compound & symmetry & functional & unit cell volume [Å³] & number of atoms in the cell & volume per atom [Å³] \\
\hline
CuScO$_2$ & P3m1, trigonal & r2SCAN+U & 46.72 & 4 & 11.68 \\